DFT results

tetragonal Sn4AuCu3Sr2 (P-4m2)
functional: r²SCAN
energy above hull: 30 meV/atom
cohesive energy: 3.58 eV/atom
states at Fermi level: 0.37 per eV per atom
unenhanced Sommerfeld coefficient: 8.8 mJ/(mol K²)
density: 7.56 g/cm³
formation energy with spin-orbit coupling: -0.408 eV/atom

monoclinic Pt2Rh5Co2 (C2/m)
functional: r²SCAN
energy above hull: 37 meV/atom
cohesive energy: 5.36 eV/atom
states at Fermi level: 1.01 per eV per atom
unenhanced Sommerfeld coefficient: 21.42 mJ/(mol K²)
density: 13.78 g/cm³
formation energy with spin-orbit coupling: -0.023 eV/atom

rhombohedral Mn4PbS8 (R-3m)
functional: r²SCAN
energy above hull: 41 meV/atom
cohesive energy: 3.80 eV/atom
states at Fermi level: 0.44 per eV per atom
unenhanced Sommerfeld coefficient: 13.5 mJ/(mol K²)
density: 3.94 g/cm³
formation energy with spin-orbit coupling: -0.758 eV/atom

tetragonal Zn2Ru2SrC (P4/mmm)
functional: r²SCAN
energy above hull: 0.0 meV/atom
cohesive energy: 4.33 eV/atom
states at Fermi level: 0.40 per eV per atom
unenhanced Sommerfeld coefficient: 5.70 mJ/(mol K²)
density: 7.49 g/cm³